First-principles data

chalcopyrite-type CuFeSe2 was studied in DFT-r2SCAN, where its total magnetic moment equals 0.00 μB per formula unit.
tetragonal SmPt3Si in P4mm was studied in DFT-r2SCAN (remark: 4f moments left out), where its total magnetic moment equals 0.00 μB per formula unit.
Within DFT (LDA), Hf4VCN4 in R3m is found to have a total magnetic moment of 0.00 μB per formula unit.
Within rMS-RPBEl, rhombohedral Y2VAu3 in R-3m (remark: another spin order may be lower) is found to have a total magnetic moment of 3.75 μB per formula unit.
Nb2GeSi2As in P4mm was studied in DFT-PBEsol, where its total magnetic moment equals 0.00 μB per formula unit.
Within DFT-HSE06, tetragonal Sc2CoPb in P4/mmm (remark: doubtful; another spin order may be lower) is found to have a total magnetic moment of 0.73 μB per formula unit.
trigonal Fe3Mn6GeSi2 in P-3m1 was studied in AM05 (remark: another spin order may be lower), where its total magnetic moment equals 6.51 μB per formula unit.
pyrite FeS2 in Pa-3 was studied in optB88-vdW, where its total magnetic moment equals 0.00 μB per formula unit.
Within DFT-r2SCAN, cubic Sr2FeCoO6 in Fm-3m is found to have a total magnetic moment of 5.97 μB per formula unit.
monoclinic CrIr2Te4 in C2/m was studied in BLYP (remark: another spin order may be lower), where its total magnetic moment equals 3.95 μB per formula unit.
Within optB86b-vdW, orthorhombic LaTeCl in Pnma is found to have a total magnetic moment of 0.00 μB per formula unit.
trigonal Cs2RhAsH6 in P-3m1 was studied in DFT-r2SCAN, where its total magnetic moment equals 0.00 μB per formula unit.
RbGaSiF6 in F-43m was studied in r²SCAN+rVV10, where its total magnetic moment equals 0.00 μB per formula unit.
orthorhombic Co4PdFe in Pmm2 was studied in DFT-PBEsol (remark: another spin order may be lower), where its total magnetic moment equals 9.67 μB per formula unit.
Within DFT-r2SCAN, monoclinic Ti3V2CrN6 in C2/m (remark: another spin order may be lower) is found to have a total magnetic moment of 4.57 μB per formula unit.
Within vdW-DF3-opt2, rhombohedral NaSn2P2 in R-3m is found to have a total magnetic moment of 0.00 μB per formula unit.
CaBeIrO5 in C2/c was studied in DFT-r2SCAN, where its total magnetic moment equals 0.00 μB per formula unit.
monoclinic Sr2InF7 in P2_1/c was studied in DFT-r2SCAN, where its total magnetic moment equals 0.00 μB per formula unit.
Within DFT-PBEsol, CoBeB in Cmcm is found to have a total magnetic moment of 0.00 μB per formula unit.
hexagonal FeGe in P6/mmm was studied in DFT (LDA) (remark: other calculations of this phase find no net moment), where its total magnetic moment equals 1.29 μB per formula unit.
Within TM, cubic Fe5Co3 in Im-3m is found to have a total magnetic moment of 18.45 μB per formula unit.
Within DFT-r2SCAN, hexagonal WNiP2 in P6_3/mmc is found to have a total magnetic moment of 0.00 μB per formula unit.
olivine Mn2GeO4 was studied in DFT-r2SCAN, where its total magnetic moment equals 0.00 μB per formula unit.
rhombohedral Ti4N3 in R-3m was studied in OFR2, where its total magnetic moment equals 0.00 μB per formula unit.
orthorhombic MoBr3 in Pmmn was studied in vdW-DF3-opt2 (remark: in its own antiferromagnetic order), where its total magnetic moment equals 0.00 μB per formula unit.
NiHf2GeTe5 in R-3m was studied in r²SCAN+rVV10, where its total magnetic moment equals 0.00 μB per formula unit.
tetragonal TlGaF4 in I4/mcm was studied in DFT-PBE, where its total magnetic moment equals 0.00 μB per formula unit.
Within RPBE, B2 CoHf in Pm-3m is found to have a total magnetic moment of 0.91 μB per formula unit.
Within r²SCAN+U, triclinic Mn7Fe16O32 in P-1 is found to have a total magnetic moment of 53.00 μB per formula unit.
Within DFT-r2SCAN, monoclinic Sr5Ru2N6 in C2/c is found to have a total magnetic moment of 0.00 μB per formula unit.
Within DFT-PBE, Ti4CrMoN6 in C2/m (remark: another spin order may be lower) is found to have a total magnetic moment of 2.17 μB per formula unit.
Within DFT-r2SCAN, monoclinic SmAcBe2O5 in C2 (remark: 4f moments left out) is found to have a total magnetic moment of 0.00 μB per formula unit.